According to rev-vdW-DF2, CuAlGeS₄ (I4̄, No. 82) has a cell volume of 279.7 Å³ and a number of formula units Z of 2. According to DFT-r2SCAN, α-Ta₂C (P3̄m1, No. 164) has a cell volume of 41.43 Å³, a number of formula units Z of 1 and a volume per atom of 13.81 Å³. At the DFT-r2SCAN level, Nd₃ZnN (Pnma, No. 62) shows a cell volume of 482.2 Å³, a number of formula units Z of 4 and a volume per atom of 24.11 Å³. At the PET-MAD-S 1.6 (machine-learned potential) level, CdCuAl2 (P-3m1) shows a cell volume (4 atoms) of 74.47 Å³. At the DFT-r2SCAN level, TbTl₉ (P4/mmm, No. 123) shows a cell volume of 292.2 Å³, a number of atoms in the cell of 10 and a volume per atom of 29.22 Å³. According to revPBE, NaCl-type NaH has a cell volume of 119.0 Å³ and a number of atoms in the cell of 8. At the rVV10 level, TbB₄ (P4/mbm, No. 127) shows a cell volume of 205.6 Å³ and a number of atoms in the cell of 20. At the DFT-r2SCAN level, Ni10Ir5OsTe32 (C2/m) shows a cell volume (96 atoms) of 2324 Å³ and a volume per atom of 24.21 Å³. According to DFT-r2SCAN, CoNi₂ (Pnma, No. 62) has a cell volume (Z = 4) of 127.1 Å³. At the DFT-PBEsol level, NbAu₄ (I4/m, No. 87) shows a cell volume of 169.5 Å³, a number of atoms in the cell of 10 and a volume per atom of 16.95 Å³. At the r2SCAN+rVV10 level, InGa₂As₂Sb (Imm2, No. 44) shows a cell volume (12 atoms) of 315.0 Å³ and a volume per atom of 26.25 Å³. At the r2SCANh level, Lu15AgBi16O48 (P1) shows a cell volume (80 atoms) of 1221 Å³. At the PET-MAD-S 1.6 (machine-learned potential) level, Au₃AlSbBi (P2₁/m, No. 11) (remark: doubtful: it relaxed to a cell whose proportions differ from the given one's by over 8%) shows a cell volume of 275.1 Å³ and a number of formula units Z of 2. At the DFT-r2SCAN level, cubic Laves phase SrRh₂ shows a cell volume of 455.5 Å³, a number of atoms in the cell of 24 and a volume per atom of 18.98 Å³. According to PBE+U, La₃Fe₅TiO₁₄ (P321, No. 150) has a cell volume (23 atoms) of 311.9 Å³. According to PET-OMAD-S (machine-learned potential), TiSi₄TaC₆ (P3m1, No. 156) has a cell volume of 136.9 Å³ and a number of formula units Z of 1. According to DFT-PBEsol, Zr₄LiZn₃ (P4/mmm, No. 123) has a cell volume of 143.2 Å³ and a number of formula units Z of 1. According to TPSS, SrMg₂AsP (Cmmm, No. 65) has a cell volume of 475.0 Å³ and a number of formula units Z of 4. At the r2SCAN+U level, Fe₄O₅F₃ (P1, No. 1) shows a cell volume (Z = 2) of 258.0 Å³. At the MACE-MPA-0+D3(BJ) (machine-learned potential) level, SnSi₂O₆ (C222, No. 21) shows a cell volume (Z = 2) of 292.2 Å³. At the DFT-r2SCAN level, Ca4Cu2ZnSn5 (Pm) shows a cell volume of 288.4 Å³, a number of formula units Z of 1 and a volume per atom of 24.03 Å³. At the DFT-r2SCAN level, CoPd₃ (Cmmm, No. 65) shows a cell volume of 113.5 Å³ and a number of formula units Z of 2. According to DFT-r2SCAN, La₅Mg (P6̄2m, No. 189) has a cell volume of 208.6 Å³, a number of formula units Z of 1 and a volume per atom of 34.76 Å³. At the DFT-r2SCAN level, Be₄Zn₂Se₅Te (P3m1, No. 156) shows a cell volume of 239.8 Å³, a number of formula units Z of 1 and a volume per atom of 19.98 Å³. At the EAM (force field) level, Ni₃PdAg (C2/c, No. 15) shows a cell volume of 267.3 Å³ and a number of atoms in the cell of 20. According to BLYP+D3, GaAl₂PSb₂ (Cm, No. 8) has a cell volume (12 atoms) of 328.2 Å³. According to DFT-r2SCAN, filled skutterudite LaFe₄As₁₂ has a cell volume of 573.2 Å³ and a number of atoms in the cell of 34. According to DFT-r2SCAN, Cd₃Zn₃S₂Te₄ (Pm, No. 6) has a cell volume of 341.1 Å³ and a number of formula units Z of 1. At the r2SCAN+U level, MnReCl₆ (P3̄1m, No. 162) shows a cell volume of 219.1 Å³, a number of atoms in the cell of 8 and a volume per atom of 27.39 Å³. At the DFT-r2SCAN level, Sc6Mg7 (R-3m) shows a cell volume (hexagonal axes) of 922.7 Å³, a number of formula units Z of 3 and a volume per atom of 23.66 Å³. At the DFT-PBE level, Li₂Be₂GeS (P4mm, No. 99) shows a cell volume of 83.57 Å³ and a number of atoms in the cell of 6. At the DFT-PBE level, IrCo₂PdSi₈ (P4/mmm, No. 123) shows a cell volume (12 atoms) of 171.9 Å³ and a volume per atom of 14.32 Å³.